Simulation summary

At the r2SCAN+D4 level, K2Cd2F4BrCl (space group I4mm, no. 107) shows a lowest optical phonon at the zone centre (negative if imaginary) of 59.57 cm⁻¹, a mean electronic relative permittivity of 2.475, a long-wavelength refractive index (mean over directions) of 1.573 and a birefringence (extraordinary less ordinary index) of 0.079.
According to r2SCAN, PdPtB (space group P2/m) has an electrons per atom (filled shells, Pd 4d) of 9.2, a band centre from the Fermi level (filled shells, Pd 4d) of -3.34 eV, an electrons per atom (filled shells, Pt 5d) of 8.9, a band centre from the Fermi level (filled shells, Pt 5d) of -3.78 eV, an electrons per atom (filled shells, B 2p) of 2.4 and a band centre from the Fermi level (filled shells, B 2p) of -5.04 eV.